Calculated properties

Within PBEsol, at 300 K with vibrations, chromium aluminium carbide MAX phase is found to have a PBEsol volume at 300 K including vibrational effects of 10.90 Å³/atom.

Within r²SCAN+U+rVV10, KFe3Cl8 (space group C2/m) is found to have a calculated VBM–CBM gap of 0.00 eV.

Within hybrid DFT (HSE06), Rb2HfBr2F4 (space group I4/mmm) is found to have a calculated smallest direct gap of 6.73 eV, a calculated fundamental gap including spin–orbit effects of 6.61 eV and a calculated direct gap Eg,dir with spin-orbit coupling included of 6.61 eV.

Within DFT (r2SCAN), monoclinic Co2PS3 (space group P21) is found to have an intraband plasma frequency of 1.54 eV, a r.m.s. Fermi speed of 2.35 ×10⁵ m/s, a bulk resistivity × electron mean free path of 55.8 ×10⁻¹⁶ Ω m², an ωp,min of 0.96 eV, a largest principal plasma frequency of 1.80 eV and a resistivity–mean free path product along the best axis of 42.8 ×10⁻¹⁶ Ω m².

A sheet of PoSbBr (space group P3m1) (1 layer) was studied in r²SCAN+D3(BJ), where its formation enthalpy equals -0.32 eV atom⁻¹.

cubic AlFeIrTi (space group F-43m) was studied in DFT (r2SCAN), where its maximum thickness-shear electromechanical coupling coefficient k² equals 0.8 %, its largest effective transverse piezoelectric coefficient of a clamped film equals 0.73 C/m2 and its highest piezoelectric harvester figure of merit equals 1.3 GPa.

Within EAM (force field), Ta7Ni (space group I4/mmm) (at 1.5 GPa) is found to have an average volume per atom of 17.0 Å³/atom.

Electrons in monoclinic Ba2O21Ta6Te2 (space group C2/m) was studied in HSE06 + SOC, where its 600 K Seebeck coefficient when doped to 1e+18 carriers per cubic centimeter equals -689 uV/K, its 600 K Seebeck coefficient when doped to 1e+19 carriers per cubic centimeter equals -492 uV/K, its 600 K Seebeck coefficient when doped to 1e+20 carriers per cubic centimeter equals -303 uV/K and its 600 K Seebeck coefficient when doped to 1e+21 carriers per cubic centimeter equals -138 uV/K.